First-principles data

potassium cobalt selenide (KCoSe2) [R3m] by PET-OMat-S (machine-learned potential) → cell volume (hexagonal axes, Z = 3) 261.7 Å³
indium tin telluride (InSnTe) [R-3m] by r²SCAN+D3(BJ) → cell volume (hexagonal axes) 648.0 Å³, number of formula units Z 6
silver gold chloride (Ag2AuCl3) [P-3m1] by PBE+D3 → volume of the conventional unit cell 126.9 Å³, number of atoms in the cell 6
norsethite BaMgC2O6 [R-3m] by MACE-MPA-0 (machine-learned potential) → cell volume (hexagonal axes) 383.1 Å³, number of formula units Z 3, volume per atom 12.77 Å³
Te3SeO8 [C2] by HSEsol → volume of the unit cell (24 atoms) 340.2 Å³
ZrNbSi2O7 [C2] by PBEsol (remark: doubtful: the cells may be in different spin or electronic states, so their differences needn't come from the stated change) → cell volume 260.3 Å³, number of formula units Z 2, volume per atom 11.83 Å³
K2Pb2PSb [P3m1] by PBE → volume of the unit cell 216.4 Å³, number of formula units Z 1, volume per atom 36.07 Å³
barium chromium fluoride (BaCrF6) [R-3m] by HSE06 → unit cell volume (hexagonal axes, 24 atoms) 340.6 Å³, volume per atom 14.19 Å³
strontium gold oxide (SrAuO2) [P4/mmm] by PBEsol → volume of the conventional unit cell (4 atoms) 59.40 Å³
scandium aluminum gallium nitride (Sc2AlGa2N5) [R3m] by r2SCAN → conventional cell volume (hexagonal axes, 30 atoms) 300.2 Å³
zirconium titanium vanadium oxide (ZrTiV2O8) [C222] by PET-OMat-S (machine-learned potential) → cell volume V 295.3 Å³, number of formula units Z 2
Ba3SrZnCd intermetallic [Amm2] by PBEsol → unit-cell volume (12 atoms) 487.8 Å³
In2TeS4 [C2/m] by r²SCAN+D3(BJ) → cell volume V 363.0 Å³, number of formula units Z 2
zinc bismuth selenide (ZnBi2Se4) [R3m] by rev-vdW-DF2 → cell volume (hexagonal axes, 21 atoms) 620.7 Å³
gallium aluminum arsenide (Ga2AlAs3) [P3m1] by GFN1-xTB (tight binding) → volume of the unit cell (Z = 1) 139.3 Å³
MgSnSeTe [P4/mmm] by PET-MAD-S 1.6 (machine-learned potential) → cell volume 107.6 Å³, number of atoms in the cell 4
barium zinc scandium oxide (Ba3Zn5Sc2O11) [F-43m] by r2SCAN → cell volume V 2332 Å³, number of atoms in the cell 168
La4P3Br [R-3m] by r2SCAN → unit-cell volume (hexagonal axes, 24 atoms) 679.7 Å³
barium tantalum oxide (BaTaO3) [Pm-3m] by PBEsol → unit cell volume 67.45 Å³, number of formula units Z 1
Ag5Pt4Ni intermetallic [Pmmm] by r²SCAN+rVV10 (remark: doubtful) → cell volume (Z = 1) 155.6 Å³
Mg3ZrSc2Pd6 intermetallic [Immm] by PBEsol → cell volume V 400.5 Å³, number of formula units Z 2
TaIn [P213] by TM → unit-cell volume 157.5 Å³, number of formula units Z 4
magnesium zinc antimonide (MgZn5Sb4) [P-42m] by PET-OMat-S (machine-learned potential) → unit cell volume (10 atoms) 267.4 Å³, volume per atom 26.74 Å³
AgNO3 [R-3c] by PBEsol+U → cell volume V (hexagonal axes) 384.4 Å³, number of formula units Z 6
barium cobalt silicide (BaCoSi2) [R-3m] by r2SCAN → unit-cell volume (hexagonal axes) 243.0 Å³, number of formula units Z 3, volume per atom 20.25 Å³
zinc tantalum nitride (ZnTa2N4) [Ima2] by r2SCAN → unit cell volume 335.2 Å³, number of atoms in the cell 28
titanium niobium aluminum carbide (TiNbAlC) [P-6m2] by SevenNet-0 (machine-learned potential) → unit cell volume (Z = 4) 230.0 Å³
beta-bismuth monoiodide [C2/m] by PBE+D3(BJ) → conventional cell volume (16 atoms) 630.5 Å³, volume per atom 39.40 Å³
sodium silver cobalt oxide (Na3Ag2CoO4) [Pmn21] by PBE+U → cell volume V (20 atoms) 284.8 Å³
rubidium lithium oxide (Rb3LiO2) [P42/mnm] by r2SCAN → cell volume 280.7 Å³, number of formula units Z 2, volume per atom 23.39 Å³
GaAl4Sb2As3 [R3m] by PET-OMat-S (machine-learned potential) → volume of the conventional unit cell (hexagonal axes, 30 atoms) 786.6 Å³
ilmenite-type CuVO3 [R-3] by PBEsol+U → unit cell volume (hexagonal axes, 30 atoms) 303.9 Å³